formula; symmetry; theory; remark; result
Ru5Rh7; Cmmm, no. 65; r2SCAN; -; "conventional cell volume 327.1 Å³; number of formula units Z 2"
Cs2SnBrCl3I2; Fmm2, no. 42; PET-OMat-S (machine-learned potential); -; unit cell volume (Z = 4) 1459 Å³
TaZrNbN3; P3m1; PBE; -; "unit cell volume 67.17 Å³; number of formula units Z 1; volume per atom 11.20 Å³"
In2B2N3As; Imm2, no. 44; PBEsol; -; "volume of the conventional unit cell 209.9 Å³; number of atoms in the cell 16; volume per atom 13.12 Å³"
Ba2Au; R-3m, no. 166; r2SCAN; -; "unit-cell volume (hexagonal axes) 452.9 Å³; number of formula units Z 3; volume per atom 50.32 Å³"
MgAuIn; R-3m, no. 166; r2SCAN; -; "volume of the conventional unit cell (hexagonal axes) 405.0 Å³; number of formula units Z 6"
CsH2SI; Pmma; r2SCAN+SOC; -; "unit-cell volume 352.8 Å³; number of formula units Z 2"
Sr2ZrRuO6; I4/m, no. 87; r2SCAN; -; "unit cell volume 260.9 Å³; number of atoms in the cell 20"
TaWAs4; Cmmm; PET-OMAD-S (machine-learned potential); -; unit cell volume (Z = 2) 192.8 Å³
TaNb2CP2; Cm; PBE; -; "conventional cell volume 175.8 Å³; number of formula units Z 2; volume per atom 14.65 Å³"
Mg3Ni; P42/mnm; r2SCAN; -; "unit cell volume (Z = 4) 313.0 Å³; volume per atom 19.56 Å³"
Mg4VO5; I4/m; PBEsol; not the ground state; unit cell volume (20 atoms) 189.0 Å³
ZrNi2Si2; I4/mmm, no. 139; LDA; -; "volume of the conventional unit cell (Z = 2) 131.7 Å³; volume per atom 13.17 Å³"
LaAl; Cmcm; r2SCANh; -; "volume of the unit cell 425.0 Å³; number of formula units Z 8"
Ta2W5; I4/mmm, no. 139; r2SCAN; -; "unit-cell volume 229.3 Å³; number of formula units Z 2; volume per atom 16.38 Å³"
ErHSe; P-6m2, no. 187; r2SCAN; -; "volume of the unit cell (3 atoms) 48.06 Å³; volume per atom 16.02 Å³"
BaSrZrTiO6; F-43m, no. 216; LAK; -; "volume of the unit cell 549.7 Å³; number of formula units Z 4"
Ti2Ga; P63/mmc, no. 194; optB86b-vdW; -; "unit cell volume 94.86 Å³; number of formula units Z 2; volume per atom 15.81 Å³"
Nb2Mo3; I4/mmm, no. 139; r2SCAN; -; cell volume (Z = 2) 164.8 Å³
PbSnO3; Pca21; MACE-MPA-0 (machine-learned potential); -; unit-cell volume (20 atoms) 321.9 Å³
3R-NbS2; -; vdW-DF-cx; -; "volume of the unit cell (hexagonal axes) 169.1 Å³; number of atoms in the cell 9; volume per atom 18.79 Å³"
HfZr3Al4; Cm; HSE06; -; "volume of the conventional unit cell 309.4 Å³; number of formula units Z 2"
NbZrO4; P4/mmm, no. 123; PBEsol; -; "volume of the unit cell 62.74 Å³; number of atoms in the cell 6"
TiIrNi2Si4; Pm, no. 6; SevenNet-l3i5 (machine-learned potential); -; "unit cell volume 103.4 Å³; number of atoms in the cell 8; volume per atom 12.93 Å³"